Simulation summary

DFT (r2SCAN) run on tetragonal Sc₂Mg₂Co [I4/mmm, #139] finished: shear modulus = 42.7 GPa, modulus of elasticity = 103 GPa, Poisson's ratio ν = 0.21, calculated density = 3.25 g/cm3, K = 58.8 GPa, Ranganathan–Ostoja-Starzewski anisotropy index = 0.87
DFT (r2SCAN) run on monoclinic Sc₂Hf₂N₃ [C2/m, #12] finished: shear modulus = 131 GPa, modulus of elasticity = 320 GPa
DFT (r2SCAN) run on monoclinic Y₂MgPtO₆ [P2₁/c, #14] finished: shear modulus = 79.2 GPa, modulus of elasticity = 207 GPa, Poisson's ratio ν = 0.31, calculated density = 7.13 g/cm3, K = 178 GPa, Ranganathan–Ostoja-Starzewski anisotropy index = 0.29
DFT (r2SCAN) run on ZnAl2GeN4 [Pmn21] finished: shear modulus = 117 GPa, modulus of elasticity = 294 GPa
DFT (r2SCAN) run on VWCr3 [Cmcm] finished: shear modulus = 110 GPa, modulus of elasticity = 269 GPa, Poisson's ratio ν = 0.23, calculated density = 9.87 g/cm3, K = 165 GPa, Ranganathan–Ostoja-Starzewski anisotropy index = 0.32
DFT (r2SCAN) run on triclinic Au₄SnSb [P1, #1] finished: shear modulus = 12.8 GPa, modulus of elasticity = 36.6 GPa, Poisson's ratio ν = 0.43, calculated density = 12.7 g/cm3, K = 91.1 GPa, Ranganathan–Ostoja-Starzewski anisotropy index = 1.2
DFT (r2SCAN) run on tetragonal ScRhInAl₄ [P4/mmm, #123] finished: shear modulus = 62.7 GPa, modulus of elasticity = 157 GPa, Poisson's ratio ν = 0.25, calculated density = 4.95 g/cm3, K = 105 GPa, Ranganathan–Ostoja-Starzewski anisotropy index = 0.14
DFT (r2SCAN) run on orthorhombic YF₃ [Pnma, #62] finished: shear modulus = 56 GPa, modulus of elasticity = 145 GPa
DFT (r2SCAN) run on MgSn2O3 [Pnma] finished: shear modulus = 34.0 GPa, modulus of elasticity = 83.9 GPa, Poisson's ratio ν = 0.23, calculated density = 5.47 g/cm3, K = 47.1 GPa, Ranganathan–Ostoja-Starzewski anisotropy index = 2.0
r2SCAN+U+rVV10 run on CdCl2-type NiCl₂ finished: shear modulus = 18.1 GPa, modulus of elasticity = 45.5 GPa, Poisson's ratio ν = 0.26, calculated density = 3.60 g/cm3, K = 24.8 GPa, Ranganathan–Ostoja-Starzewski anisotropy index = 4.6 [expt.: density 3.55 g/cm³ (hexagonal, 298 K), bulk modulus 25.3 GPa]
r2SCAN+rVV10 run on C10H5Ag2N3O4 [Cc] finished: shear modulus = 11.9 GPa, modulus of elasticity = 31.0 GPa, Poisson's ratio ν = 0.31, calculated density = 2.90 g/cm3, K = 17.6 GPa, Ranganathan–Ostoja-Starzewski anisotropy index = 28
DFT (r2SCAN) run on tetragonal LiTaN₂ [I-42d, #122] finished: shear modulus = 46 GPa, modulus of elasticity = 117 GPa
DFT (r2SCAN) run on beta-OsP₄ finished: shear modulus = 126 GPa, modulus of elasticity = 304 GPa, Poisson's ratio ν = 0.21, calculated density = 6.66 g/cm3, K = 173 GPa, Ranganathan–Ostoja-Starzewski anisotropy index = 0.47 [expt.: density 6.73 g/cm³ (h (triclinic), 298 K, X-ray density)]
r2SCAN+rVV10 run on rhombohedral SrLaCu₂ [R3m, #160] finished: shear modulus = 9.9 GPa, modulus of elasticity = 26.7 GPa, Poisson's ratio ν = 0.35, calculated density = 5.06 g/cm3, K = 28.8 GPa, Ranganathan–Ostoja-Starzewski anisotropy index = 1.2
DFT (r2SCAN) run on Y4PtAg3 [P4/mmm] finished: shear modulus = 30.7 GPa, modulus of elasticity = 81.8 GPa, Poisson's ratio ν = 0.33, calculated density = 7.86 g/cm3, K = 81.6 GPa, Ranganathan–Ostoja-Starzewski anisotropy index = 0.07
DFT (r2SCAN) run on ZrS [P63/mmc] finished: shear modulus = 78.5 GPa, modulus of elasticity = 200 GPa, Poisson's ratio ν = 0.27, calculated density = 5.78 g/cm3, K = 145 GPa, Ranganathan–Ostoja-Starzewski anisotropy index = 2.5